HSE06, intrinsic part, bands filled at 300 K predicts that L12 ZrIr$_3$ has a HSE06 SHC of -159 ħ/e S/cm and a SHC for spin along the spin-current direction (HSE06) of 0 ħ/e S/cm.